{"compound": "cubic CaMg3", "space_group": "Fm-3m, #225", "method": "vdW-DF-cx", "unit cell volume [Å³]": 411.3, "number of formula units Z": 4}
{"compound": "triclinic C16H28Cl6MnN4", "space_group": "P-1, #2", "method": "r2SCAN+rVV10", "unit cell volume [Å³]": 557.2, "number of formula units Z": 1}
{"compound": "tetragonal GaMn4LiAs4", "space_group": "I-42m, #121", "method": "r2SCAN+rVV10", "cell volume V (20 atoms) [Å³]": 408.2, "volume per atom [Å³]": 20.41}
{"compound": "orthorhombic NiB4O7", "space_group": "Cmcm, #63", "method": "r2SCAN+U", "conventional cell volume [Å³]": 357.6, "number of formula units Z": 4}
{"compound": "tetragonal Au2ReTi3", "space_group": "P4/mmm, #123", "method": "OFR2", "conventional cell volume (6 atoms) [Å³]": 96.79}
{"compound": "Sr3Cu4Zn4", "space_group": "C2/m", "method": "DFT-r2SCAN", "unit cell volume [Å³]": 473.9, "number of formula units Z": 2}
{"compound": "trigonal SnHf2Cd3O9", "space_group": "P3m1, #156", "method": "MACE-MPA-0 (machine-learned potential)", "unit cell volume (15 atoms) [Å³]": 207.4, "volume per atom [Å³]": 13.83}
{"compound": "rhombohedral nickel monotelluride", "space_group": "R3m, #160", "method": "DFT-r2SCAN", "unit cell volume (hexagonal axes, Z = 9) [Å³]": 343.9}
{"compound": "monoclinic Pd7Y3As4", "space_group": "C2/m, #12", "method": "DFT-r2SCAN", "volume of the unit cell (28 atoms) [Å³]": 497.8, "volume per atom [Å³]": 17.78}
{"compound": "monoclinic Al6P5As", "space_group": "Cm, #8", "method": "DFT-PBEsol", "unit cell volume (24 atoms) [Å³]": 500.6, "volume per atom [Å³]": 20.86}
{"compound": "smithsonite (ZnCO3)", "space_group": "R-3c", "method": "SevenNet-l3i5 (machine-learned potential)", "unit-cell volume (hexagonal axes, 30 atoms) [Å³]": 294.0}
{"compound": "VS2Cl2", "space_group": "P-1", "method": "r2SCAN+D4", "volume of the unit cell (Z = 2) [Å³]": 211.6}
{"compound": "cubic In4Co3Mg3", "space_group": "Im-3m, #229", "method": "DFT-r2SCAN", "volume of the unit cell [Å³]": 772.8, "number of formula units Z": 4, "volume per atom [Å³]": 19.32}
{"compound": "orthorhombic PdZr", "space_group": "Cmcm, #63", "method": "DFT-r2SCAN", "unit cell volume [Å³]": 152.2, "number of atoms in the cell": 8}
{"compound": "orthorhombic Hf2FeKO6", "space_group": "Amm2, #38", "method": "DFT-PBEsol", "remark": "not the ground state", "unit cell volume [Å³]": 271.3, "number of formula units Z": 2}
{"compound": "AuCoO2", "space_group": "P63/mmc", "method": "BLYP+U", "cell volume (Z = 2) [Å³]": 94.81}